hafnium zirconate (space group Pc), fluorine–vacancy complex (FO–VHf), ordered alloy by HSE06 hybrid DFT (remark: F_O–v_Hf(+1) can rearrange into a lower defect; the host may rearrange around F_O–v_Hf(+1); F_O–v_Hf can rearrange into a lower defect; v_Hf(0) can rearrange into a lower defect; the host may rearrange around v_Hf(0); v_Hf can rearrange into a lower defect) -> association energy for Fermi level at the host's own trapped hole's level (energy released on pairing) 0.51 eV
α-quartz SiO2 (space group P3221), B on Si's site next to interstitial H by r2SCAN meta-GGA (remark: B_Si–H_i(-2) is lower with its parts further apart; the host may rearrange around B_Si–H_i(-2)) -> association energy for B_Si¹⁻ + Hᵢ¹⁻ → (B_Si-Hᵢ)²⁻ (energy released on pairing) -1.23 eV
alpha-aluminum(III) oxide, calcium–titanium complex (CaAl–TiAl) by r2SCAN meta-GGA -> association energy for Ca_Al¹⁺ + Ti_Al¹⁺ → (Ca_Al-Ti_Al)²⁺ (energy released on pairing) -0.03 eV, association energy for Ca_Al⁰ + Ti_Al¹⁺ → (Ca_Al-Ti_Al)¹⁺ (energy released on pairing) 0.35 eV, association energy for Ca_Al¹⁻ + Ti_Al¹⁺ → (Ca_Al-Ti_Al)⁰ (energy released on pairing) 0.70 eV, association energy for Ca_Al¹⁻ + Ti_Al⁰ → (Ca_Al-Ti_Al)¹⁻ (energy released on pairing) 0.15 eV, association energy for Ca_Al¹⁻ + Ti_Al¹⁻ → (Ca_Al-Ti_Al)²⁻ (energy released on pairing) -0.34 eV
zinc-blende SiGe, arsenic–phosphorus complex (AsSi–PSi), ordered alloy by r2SCAN meta-GGA (remark: As_Si–P_Si can rearrange into a lower defect; P_Si(+1) can rearrange into a lower defect) -> association energy for As_Si¹⁺ + P_Si¹⁺ → (As_Si-P_Si)²⁺ (energy released on pairing) -0.27 eV
HfSiO4 (space group I41/amd), vacancy of Hf next to interstitial H by HSE06 hybrid DFT (remark: the host may rearrange around v_Hf–H_i(+2); the host may rearrange around v_Hf(+2)) -> association energy for p-type limit, EF = Ev (energy released on pairing) 0.83 eV
diamond cubic elemental silicon, platinum–lithium complex (Pt_Si–Liᵢ) by HSE06 hybrid DFT -> association energy for p-type limit, EF = Ev (energy released on pairing) -0.08 eV, association energy for EF = Ev + Eg/2 (energy released on pairing) 0.45 eV, association energy for n-type limit, EF = Ec (energy released on pairing) 0.99 eV, association energy for neutral pair from neutral constituents (energy released on pairing) 1.02 eV
bixbyite diindium trioxide (space group Ia3̄), hafnium–vacancy complex (HfIn–VIn) by PBE0 (remark: the host may rearrange around Hf_In–v_In(+1)) -> association energy for Hf_In¹⁺ + v_In⁰ → (Hf_In-v_In)¹⁺ (energy released on pairing) 0.53 eV
polar orthorhombic hafnium(IV) oxide (space group Pca2₁), strontium–yttrium complex (SrHf–YHf) by HSE06 hybrid DFT -> association energy for EF = Ev + Eg/2 (energy released on pairing) -0.31 eV, association energy for n-type limit, EF = Ec (energy released on pairing) -0.31 eV, association energy for neutral pair from neutral constituents (energy released on pairing) 0.50 eV
indium gallium zinc oxide (space group P2/m), lithium–tungsten complex (LiZn–WIn), ordered alloy by HSE06 hybrid DFT -> association energy for n-type limit, EF = Ec (energy released on pairing) 0.37 eV, association energy for neutral pair from neutral constituents (energy released on pairing) 2.76 eV
wurtzite gallium mononitride (space group P6₃mc), zinc–fluorine complex (Zn_Ga–Fᵢ) by r2SCAN meta-GGA (remark: Zn_Ga–F_i can rearrange into a lower defect; F_i can rearrange into a lower defect) -> association energy for Zn_Ga¹⁻ + Fᵢ¹⁺ → (Zn_Ga-Fᵢ)⁰ (energy released on pairing) 0.98 eV, association energy for Zn_Ga¹⁻ + Fᵢ⁰ → (Zn_Ga-Fᵢ)¹⁻ (energy released on pairing) 0.42 eV, association energy for Zn_Ga¹⁻ + Fᵢ¹⁻ → (Zn_Ga-Fᵢ)²⁻ (energy released on pairing) -0.37 eV
monoclinic gallium sesquioxide, indium–magnesium complex (InGa–MgGa) by HSE06 hybrid DFT -> association energy for In_Ga⁰ + Mg_Ga¹⁺ → (In_Ga-Mg_Ga)¹⁺ (energy released on pairing) 0.11 eV, association energy for In_Ga⁰ + Mg_Ga⁰ → (In_Ga-Mg_Ga)⁰ (energy released on pairing) 0.01 eV, association energy for In_Ga⁰ + Mg_Ga¹⁻ → (In_Ga-Mg_Ga)¹⁻ (energy released on pairing) 0.00 eV
monoclinic zirconium(IV) oxide, carbon–fluorine complex (C_O–Fᵢ) by PBE0 (remark: C_O–F_i(+2) can rearrange into a lower defect; C_O–F_i can rearrange into a lower defect; F_i can rearrange into a lower defect) -> association energy for C_O³⁺ + Fᵢ¹⁻ → (C_O-Fᵢ)²⁺ (energy released on pairing) 2.00 eV
diamond-cubic Ge (space group Fd-3m), Al on Ge's site next to Sn on Ge's site by HSE06 hybrid DFT -> association energy for Al_Ge¹⁻ + Sn_Ge⁰ → (Al_Ge-Sn_Ge)¹⁻ (energy released on pairing) -0.14 eV
C (space group Fd-3m), B on C's site next to B on C's site by HSE06 hybrid DFT -> association energy for p-type limit, EF = Ev (energy released on pairing) 1.80 eV, association energy for EF = Ev + Eg/2 (energy released on pairing) -2.20 eV, association energy for n-type limit, EF = Ec (energy released on pairing) -2.28 eV, association energy for neutral pair from neutral constituents (energy released on pairing) 1.80 eV
wurtzite AlN (space group P63mc), S on N's site next to interstitial N by PBE0 (remark: the host may rearrange around S_N–N_i(-2)) -> association energy for S_N¹⁺ + Nᵢ³⁻ → (S_N-Nᵢ)²⁻ (energy released on pairing) 1.81 eV
C-type yttrium sesquioxide, vacancy–hydrogen complex (v_O–Hᵢ) by HSE06 hybrid DFT (remark: the atom fills the vacancy) -> association energy for v_O²⁺ + Hᵢ¹⁻ → (v_O-Hᵢ)¹⁺ (energy released on pairing) 2.59 eV